r2SCAN+DMFT at 600 K, paramagnetic predicts that Sr<sub>4</sub>Nb<sub>4</sub>O<sub>11</sub> in P4/mmm, no. 123 has a m*/m<sub>DFT</sub> from DMFT of 1.23, an equal-time local moment from DMFT of 1.568 Bohr magnetons and a DMFT-calculated electronic gap of the paramagnet of 0.0 eV.